Simulation summary

At the DSH level, InGa$_{5}$P$_{2}$As$_{4}$ (Pm, no. 6) (biaxially strained by -1.2% in the (001) plane) shows a computed min. direct gap of 1.567 eV.